DFT results

According to rev-vdW-DF2, Bi3SbS2TeSe3 in Cm, No. 8 has a conventional cell volume (Z = 2) of 569.4 Å³.